DFT results

Q: What does r2SCAN+rVV10 give for C8H8FNO (Cc, No. 9)?
A: The calculated least direct gap is 3.73 eV.

Task: estimate the AM05 result for Pt3SrSi2 (P6/mmm, No. 191).
Answer: elastic constant C33 307.5 GPa, elastic constant C44 63.50 GPa and Poisson's ratio (Hill average) 0.341

Q: What does r2SCAN+U give for SnInCo2O6 (R3, No. 146)?
A: The other spins edge below the valence band top is 0.05 eV and the other spins edge above the conduction band bottom is 0.08 eV.

Task: estimate the r2SCAN result for Pt3LaBa4O12 (C2/m, No. 12).
Answer: elastic constant (C11) 144 GPa, elastic constant (C12) 61.5 GPa, elastic constant (C13) 88.6 GPa, elastic constant (C22) 148 GPa, elastic constant (C23) 84.2 GPa and elastic constant (C33) 198 GPa